At the r²SCAN+rVV10 level, a-Hf₂₂.₇Mg₆.₂Zr₅.₅Si₂.₂O₅₆.₅N₇ (remark: a learned potential made the glass) shows a high-frequency relative permittivity (ε∞) of 4.35 and a static dielectric constant κ of 20.3.

At the r²SCAN, of the electrons alone, at long wavelengths level, Ga₄V₂O₁₁ [P2₁/c] shows a birefringence of 0.161 and an optical refractive index of 1.949.

According to r²SCAN+U, Cu3Fe4(PO4)6 [P-1] has a formation energy per atom of -2.04 eV per atom.

According to PBEsol, Li7TaO6 [R3] (+2.25% shear strain between [0001] and [11-20]) has a 50th-percentile optical transition energy of 8.465 eV, a strain energy Es of 1.105 meV atom⁻¹ and a shear stress τ of 1.747 GPa.

According to r²SCAN+U, trirutile LiNiFeF₆ [P4₂nm] has an average spin moment per Ni atom including induced moments of 2 μ_B and an average spin moment per Fe atom including induced moments of 5 μ_B.

At the r2SCAN level, GaRuO₄ [I4₁md] shows a density of 6.30 g/cc, a formation energy ΔEcp relative to the most competing phases of 4 meV atom⁻¹ and an E_coh per atom of 4.88 eV per atom.

At the r2SCAN level, the Zr₆PtSb₂ (112̄0) surface [P6̄2m] (top layer Zr, then 2 Zr) shows a WF of 3.77 eV.

At the r2SCAN level, Zr4Pt [I4/mmm] shows a zirconium 4d occupation number per atom of 3.1, a centroid of the occupied Zr 4d PDOS (EF = 0) of -1.61 eV, a platinum 5d occupation number per atom of 8.9 and a centroid of the occupied Pt 5d PDOS (EF = 0) of -4.12 eV.